Crystal; Space group; Functional; Result
Ra3Y2O5Cl2; I4/mmm; r²SCAN; volume per atom 21 A^3/atom
monoclinic LaRhZn; C2/m; r²SCAN; DOS at the Fermi level 0.57 per eV per atom